DFT results

r2SCAN run on delta-NiIn (space group Pm-3m) finished: unit cell volume = 30.30 Å³, number of atoms in the cell = 2, volume per atom = 15.15 Å³